Formula	Space group	System	Functional	Remark	Result
trigonal NaRbPoCl6	P312	-	r²SCAN+rVV10	-	density-of-states mass of conduction electrons 2.6 m_e; conduction band effective density of states Nc at 300 K 1.1e+20 cm^-3; ΔE to next CB 0.19 eV; effective mass of a hole (m*h) 25 m_e; hole DOS mass mdh 25 m_e; valence band effective density of states Nv at 300 K 3.1e+21 cm^-3
VxNb1−xPt2 (x = 0.75)	Immm	randomly substituted solid solution	r2SCAN	-	E_f -0.6 eV/atom
rhombohedral ZnMg16Sr2	R3m	-	r2SCAN	-	N(EF) 0.45 per eV per atom
AuTi2N MAX phase	-	-	r2SCAN	-	magnetic moment per atom 0.0 μ_B/atom
YCu2O4	C2/c	-	r2SCAN	-	ratio of bulk to shear moduli (K/G) 2.45; P-wave velocity VP 6.64 km s⁻¹; vt 3.41 km s⁻¹; mean sound speed 3.82 km s⁻¹; TD 514 K; amorphous limit of the lattice thermal conductivity 1.5 W m-1 K-1
tetragonal PtBaSi3	I4mm	-	PBEsol + SOC	-	plasma frequency along the a axis 4.7 eV; ωp (E ∥ c) 3.6 eV
hexagonal Ga12BaO19	P6_3mc	-	HSE06	-	E_f -2.0 eV/atom
monoclinic VP4	C2/c	-	r2SCAN	-	E_f -0.4 eV/atom
tetragonal Sc2Y2CSb2	I4/mmm	-	r2SCAN	-	magnetic moment per atom 0.2 μ_B/atom
amorphous Ta40Ge32W28 oxide	-	-	r2SCAN	a learned potential made the glass	dielectric constant κ (static) 10.881
cubic AmBa6O8	Fm-3m	-	r2SCAN	-	me* 3.60 m_e
monoclinic CaMgAsO4F	C2/c	mobile holes (h⁺)	HSE06 + SOC	The holes are so heavy that they may hop rather than move in bands, which the calculation assumes	maximum PF/τ at 300 K 13 ×10¹⁰ W/(m K² s); maximum PF/τ at 600 K 21 ×10¹⁰ W/(m K² s); maximum PF/τ at 900 K 22 ×10¹⁰ W/(m K² s)